First-principles data

HSE06 gives CoAg$_{2}$CaF$_{6}$ [P2$_{1}$/c] a computed bandgap energy of 3.16 eV.
r²SCAN+rVV10 gives ordered Rb$_{0.5}$Na$_{0.5}$TlI$_{2}$ [P2/m] a computed bandgap energy of 3.08 eV.
revM11 gives BeAl2SiN4 [I-42m] a computed bandgap energy of 10.22 eV.
HSE06 gives W2Te3Se [Pm] a computed bandgap energy of 0.00 eV.
r2SCAN predicts that MnMoYSi$_{2}$ [I$\bar{4}$m2] has a computed bandgap energy of 0.00 eV.
M08-SO gives digallium trisulfide (Ga$_{2}$S$_{3}$) [R$\bar{3}$m] (under an applied pressure of 6 GPa) a computed bandgap energy of 2.74 eV. When Ga2S3 (α, monoclinic, Cc) at ambient pressure is measured, the optical gap is 3.44 eV.
AM05 predicts that Pt$_{3}$CoRu$_{2}$V$_{2}$ [Fmmm] has a computed bandgap energy of 0.00 eV.
HSE06 gives C6H7N2NaO6 [P-1] a computed bandgap energy of 4.34 eV.
HSE06 gives FrCuInF6 [Imma] a computed bandgap energy of 4.45 eV.
HSE06 predicts that rubidium thiocyanate (RbSCN) [Pnma] has a computed bandgap energy of 5.19 eV.
HISS gives YAlF6 [Fm-3m] (+1.5% biaxial strain in the (001) plane) a computed bandgap energy of 10.53 eV.
HSE06 gives orthorhombic AgCaScTe3 [Cmcm, No. 63] a computed bandgap energy of 1.06 eV.
HSE06 gives C$_{15}$H$_{13}$F$_{2}$NO$_{4}$ [P$\bar{1}$] a computed bandgap energy of 3.34 eV.
HSE06 predicts that AlLiCs$_{2}$Cl$_{6}$ [Fm$\bar{3}$m] (+2.25% biaxial strain parallel to (111), zero out-of-plane strain) has a computed bandgap energy of 5.24 eV.
PBEsol0 gives GeCl3 [R-3] (at 1 GPa) a computed bandgap energy of 5.57 eV.
HSE06 predicts that Ir$_{3}$Si$_{2}$ [P$\bar{3}$m1] (+2% biaxial strain parallel to (0001), zero out-of-plane strain) has a computed bandgap energy of 0.00 eV.